Crystal & Theory & Remark & Result \\
\hline
Fm$\bar{3}$m AgBr(100) with a Fm$\bar{3}$m NaBr(100) overlayer & r2SCAN+rVV10 & - & work of separation per unit area 0.565 J/m²; shortest interatomic distance across the interface 2.93 Å; interface dipole -0.509 eV \\
P4$_2$/mnm MoO$_2$(101) with a P6$_3$/mmc V$_2$AlC(0001) overlayer & r2SCAN+rVV10 & - & work of separation per unit area 4.63 J/m²; shortest interatomic distance across the interface 2.07 Å \\
Pnma La$_2$TiO$_5$(010) with an Ia$\bar{3}$ Pr$_2$O$_3$(100) overlayer & r2SCAN+rVV10 & - & work of separation per unit area 1.74 J/m²; shortest interatomic distance across the interface 2.28 Å; interface dipole -2.64 eV \\
P4/nmm Bi$_2$OS$_2$(001) with a Pm$\bar{3}$m RbGeI$_3$(100) overlayer & r2SCAN+rVV10 & - & work of separation per unit area 0.253 J/m²; shortest interatomic distance across the interface 2.78 Å; interface dipole 1.00 eV \\
Pnma TiSi(110) with a Fm$\bar{3}$m VH$_2$(111) overlayer & r2SCAN+rVV10 & - & work of separation per unit area 2.21 J/m²; shortest interatomic distance across the interface 1.80 Å; ΔΦ (VH$_2$ relative to TiSi) 0.435 eV \\
Immm Sr$_2$PdO$_3$(001) with a P2$_1$/m Ta$_2$Se$_3$(10$\bar{1}$) overlayer & r2SCAN+rVV10 & this method failed a lab check: work of separation & work of separation per unit area 0.51 J/m² \\
F$\bar{4}$3m InP(100) with a P4/mmm MnAl(001) overlayer & r2SCAN+rVV10 & this method failed a lab check: work of separation & work of separation per unit area 2.34 J/m² \\
I$\bar{4}$2d CuGaS$_2$(110) with a F$\bar{4}$3m LiAlSi(110) overlayer & r2SCAN+rVV10 & - & work of separation per unit area 1.08 J/m²; shortest interatomic distance across the interface 2.26 Å; interface dipole -0.97 eV \\
Cmcm ZrGe2(010) on C2/m Ta2Te3(20-1) & r2SCAN+rVV10 & - & work of separation per unit area 1.24 J/m²; shortest interatomic distance across the interface 2.70 Å \\
P2$_1$/m ZrS$_3$(001) with a P$\bar{3}$m1 MgCl$_2$(0001) overlayer & r2SCAN+rVV10 & - & work of separation per unit area 0.207 J/m²; shortest interatomic distance across the interface 3.50 Å; interface dipole 0.0194 eV \\
interface between Pb(111) and W-terminated W$_2$B(001) & r2SCAN+rVV10 & - & interface separation energy 2.44 J/m²; work of adhesion (limited to the metal's work of cohesion) 0.93 J/m²; θ$_c$ 0 deg; interface spacing 2.37 Å \\
P$\bar{3}$m1 MgI$_2$(0001) with a Fm$\bar{3}$m Pb(111) overlayer & r2SCAN+rVV10 & this method failed a lab check: work of separation & work of separation per unit area 0.245 J/m² \\
I-42d AgAlSe2(101) on F-43m InP(110) & r2SCAN+rVV10 & - & work of separation per unit area 0.626 J/m²; shortest interatomic distance across the interface 2.46 Å; interface dipole -0.113 eV \\
Pmc2$_1$ AlGaN$_2$(010) [wurtzite (10-10)] with an I4/mmm MoSi$_2$(001) overlayer & r2SCAN+rVV10 & this method failed a lab check: work of separation & work of separation per unit area 2.95 J/m² \\
Fm$\bar{3}$m PbSe(100) with an Im$\bar{3}$m Nb(100) overlayer & r2SCAN+rVV10 & this method failed a lab check: work of separation & work of separation per unit area 2.75 J/m² \\
Ca4Sb2O(001) on a BaNiO3(11-20) substrate & r2SCAN+rVV10 & - & work of separation per unit area 1.34 J/m²; shortest interatomic distance across the interface 2.07 Å; interface dipole -0.35 eV \\